Within PET-MAD-S 1.6 (machine-learned potential), C₄CaMg (space group Cmmm) is found to have a volume of the conventional unit cell of 183.3 Å³ and a number of atoms in the cell of 12. IrNb₃Ru₂ (space group P4/mmm) was studied in HSE, where its cell volume equals 94.12 Å³ and its number of atoms in the cell equals 6.